First-principles data

formula, functional, remark, dielectric constant κ (static)
Ga29Ge12Te59 glass, r²SCAN, a learned potential made the glass, 17.070
Si0.59Al0.32Ti0.09O1.84 glass, r²SCAN, a learned potential made the glass, 5.736
Ge0.67Ta0.16Ti0.1Al0.07O2.045 glass, r²SCAN, a learned potential made the glass, 8.106